Computed values

## barium niobium oxide (BaNb$_{2}$O$_{6}$) [Pbam]
HSE06 results
E$_{form}$: -2.96 eV per atom

## PdSe [P42/mbc]
PBE results
E$_{form}$: -0.33 eV per atom

## C$_{5}$Pb$_{3}$Si$_{4}$ [P3m1]
MS-B86bl results
remark: doubtful: it includes the strain energy of another functional's geometry
E$_{form}$: 1.06 eV per atom

## Y2Ni3P [Fmmm]
r2SCAN results
E$_{form}$: -0.76 eV per atom